When Nd2Co2Al intermetallic [Immm] is calculated with r2SCAN, the magnetic ordering temperature in the mean-field approximation with 4f moments omitted is 775 K, the Curie–Weiss temperature excluding 4f moments is 775 K and the spin wave (SW) bandwidth WSW is 653 meV.